First-principles data

| Crystal | Space group | Method | Result |
|---|---|---|---|
| monoclinic La6As3PSe2 | C2/m | r²SCAN+rVV10 | G 43.8 GPa; modulus of elasticity 110 GPa; Poisson's ratio σ 0.25; density 6.02 g/cm^3; bulk modulus of elasticity 74.7 GPa; universal elastic anisotropy (A_U) 1.2 |
| Bi2FeSbO8 | Cmmm | r²SCAN+U | Bi 6s projected DOS at the Fermi level (states/eV per Bi atom) 0.33; Bi 6p projected DOS at the Fermi level (states/eV per Bi atom) 0.009; Fe 3d projected DOS at the Fermi level (states/eV per Fe atom) 0.13; Sb 5s projected DOS at the Fermi level (states/eV per Sb atom) 0.012; Sb 5p projected DOS at the Fermi level (states/eV per Sb atom) 0.033; O 2p projected DOS at the Fermi level (states/eV per O atom) 0.20 |